Computed values

## RbPbMnCl5 in C2/c
r2SCAN+U+rVV10 results
hole effective mass along the c axis: 0.85 m_e
hole effective mass along a*: 6.3 m_e
mh* (∥ b): 12 m_e

## ScP₂S₆ in #146
r2SCAN+rVV10 results
incompressibility: 22 GPa

## Y(SeO₃)F in #11
r²SCAN results
remark: elastically unstable
elastic constant C46: -13.3 GPa

## (001)-oriented TmBi₂O₄Br surface in #123, top layer a half-occupied layer of Br, then Bi
r²SCAN results
outward displacement of the outermost Br atoms relative to the slab centre: -0.27 Å

## SnMo(PO₄)₂ in #12
r2SCAN+U shifted to the HSE06 gap results
RI (long-wavelength limit): 1.97
electronic part of the relative permittivity (εel): 3.90
index of refraction at 589 nm: 2.06
birefringence in the long-wavelength limit: 0.123
optical anisotropy Δn (589 nm): 0.187
lowest photon energy with direct absorption coefficient α_dir ≥ 1 μm⁻¹: 2.28 eV

## PmPaSe₄ in #12
r2SCAN+rVV10 shifted to the HSE06 gap results
n(589 nm) nearly ⊥ bc: 2.55
principal refractive index at 589 nm (axis inclined 5° to c): 3.16
nb(589 nm): 3.16

## Sc₄Hf₃TiN₈ in #166
r²SCAN results
ratio of absorption cross-section to particle volume for a small sphere suspended in water at wavelengths of 400 to 700 nm: 40 μm²/μm³
ratio of absorption cross-section to particle volume for a small sphere suspended in water at wavelengths of 700 to 1350 nm: 5.3 μm²/μm³

## Ti₂PdAl₃ in #166
MACE-MPA-0 (machine-learned potential) results
lowest zone-center optical phonon frequency (negative if imaginary): 85.31 cm^-1

## Ni₃IrGe₄ in #6
r²SCAN results
elastic constant C46: 4.5 GPa

## SrLaGa in #62
r²SCAN results
elastic constant C11: 30.9 GPa
elastic constant C12: 18.5 GPa
elastic constant C13: 27.0 GPa
elastic constant C22: 59.0 GPa
elastic constant C23: 33.3 GPa
elastic constant C33: 54.1 GPa

## Sb₂AsS₂ in #12
r2SCAN + SOC results
remark: The undoped crystal's own electrons and holes change the coefficient by 10 μV/K or more up to 10¹⁸ per cm³ at 600 K and up to 10¹⁹ at 900 K, and the second set's often at heavier doping and lower temperature too. Those values, of which some even have their sign reversed, hang on the gap, and on giving electrons and holes the same relaxation time. r2SCAN usually makes a gap too narrow. HSE06 gives these bands a gap of 0.59 eV
intrinsic conductivity normalised by the scattering time τ along the axis of highest σ at 300 K: 0.0038 ×10¹⁸ per Ω m s
intrinsic conductivity normalised by the scattering time τ along the axis of highest σ at 600 K: 0.27 ×10¹⁸ per Ω m s
intrinsic conductivity normalised by the scattering time τ along the axis of highest σ at 900 K: 1.4 ×10¹⁸ per Ω m s
intrinsic conductivity per relaxation time σ/τ at 300 K along the second most conductive axis: 0.0012 ×10¹⁸ per Ω m s
intrinsic conductivity per relaxation time σ/τ at 600 K along the second most conductive axis: 0.081 ×10¹⁸ per Ω m s
intrinsic conductivity per relaxation time σ/τ at 900 K along the second most conductive axis: 0.40 ×10¹⁸ per Ω m s

## elemental bismuth (Bi) in #12
r2SCAN+rVV10 results
real part of the relative permittivity at 633 nm: -23
ε2 at 633 nm: 19